First-principles data

## KAlH4 (I41/a)
DFT (r2SCAN) results
minimum aluminum–hydrogen bond distance d_min: 1.63 Å
minimum potassium–hydrogen bond distance d_min: 2.70 Å